tetragonal SnNi₂Zr₂ (P4₂/mnm) by r²SCAN -> rms thermal displacement of Zr atoms parallel to c at 298 K 0.070 Å, rms thermal displacement of Zr atoms normal to the c axis at 298 K 0.072 Å, rms thermal displacement of Ni atoms parallel to c at 298 K 0.087 Å, rms thermal displacement of Ni atoms normal to the c axis at 298 K 0.075 Å, rms thermal displacement of Sn atoms parallel to c at 298 K 0.081 Å, rms thermal displacement of Sn atoms normal to the c axis at 298 K 0.070 Å